Calculated properties

SevenNet-l3i5 (machine-learned potential) run on PtNi2Al4 [R-3m] finished: unit cell volume (hexagonal axes) = 318.2 Å³, number of formula units Z = 3
r2SCAN+rVV10 run on TlLaGeS4 [P21/m] finished: unit cell volume (14 atoms) = 360.9 Å³
MACE-MPA-0 (machine-learned potential) run on Co6NiTa2Si2 [P3m1] finished: unit cell volume = 135.2 Å³, number of atoms in the cell = 11
r2SCAN run on Li2Be2O3 [Cmc21] finished: unit cell volume (Z = 4) = 205.5 Å³
HSE06 run on Cr8AlIn [P-1] (remark: not the ground state; doubtful) finished: cell volume (10 atoms) = 122.7 Å³
OFR2 run on rhombohedral Sb [R-3m] finished: unit cell volume (hexagonal axes, 6 atoms) = 180.7 Å³
r2SCAN run on hexagonal Y(OH)3 finished: conventional cell volume (Z = 2) = 120.7 Å³, volume per atom = 8.620 Å³
HSE06 run on ZrGe2CuN [P4/mmm] finished: unit cell volume = 78.43 Å³, number of atoms in the cell = 5, volume per atom = 15.69 Å³
r2SCAN+D3(BJ)-ATM run on Ge2Sn4SiC [Amm2] finished: unit cell volume = 397.1 Å³, number of atoms in the cell = 16, volume per atom = 24.82 Å³
PBEsol run on La8O8TeSSe2 [C2/m] finished: unit cell volume = 814.2 Å³, number of atoms in the cell = 40
r2SCAN+rVV10 run on MgCr2O7 [R-3] finished: unit cell volume (hexagonal axes) = 473.1 Å³, number of formula units Z = 3
r2SCAN+rVV10 run on Lu3Pd2 [I4/mmm] finished: cell volume V = 218.5 Å³, number of atoms in the cell = 10, volume per atom = 21.85 Å³
PET-OMat-S (machine-learned potential) run on TaSnSe2 [P63/mmc] finished: unit-cell volume = 193.0 Å³, number of formula units Z = 2, volume per atom = 24.12 Å³
HSE06 run on SrCaAuP [F-43m] finished: volume of the unit cell (16 atoms) = 396.7 Å³, volume per atom = 24.79 Å³
r2SCAN+rVV10 run on NaDyS2 [R-3m] finished: volume of the unit cell (hexagonal axes, 12 atoms) = 266.4 Å³
PBE run on HoFe4Ge2 [P42/mnm] finished: volume of the conventional unit cell = 197.4 Å³, number of formula units Z = 2
r2SCAN run on UTeO6 [R-3] finished: cell volume (hexagonal axes) = 348.5 Å³, number of formula units Z = 3
r2SCAN run on Sr4MgZnSb4 [Cm] finished: conventional cell volume = 665.9 Å³, number of formula units Z = 2
r2SCAN run on Cs2KZrOCl5 [I4mm] finished: unit cell volume (20 atoms) = 619.1 Å³
PBEsol run on InAl3N4 [Cm] finished: unit cell volume = 371.2 Å³, number of formula units Z = 4
r2SCAN+rVV10 run on CaAlC2 [P21/m] finished: volume of the unit cell = 1098 Å³, number of atoms in the cell = 80, volume per atom = 13.72 Å³
PBEsol run on Fe3Ga [Immm] finished: unit-cell volume (Z = 2) = 94.18 Å³, volume per atom = 11.77 Å³
r2SCAN run on LiIrSi4 [I4/mcm] finished: volume of the conventional unit cell = 334.3 Å³, number of formula units Z = 4, volume per atom = 13.93 Å³
r2SCAN run on TiPd5Cu2 [Pbam] finished: unit cell volume = 225.9 Å³, number of atoms in the cell = 16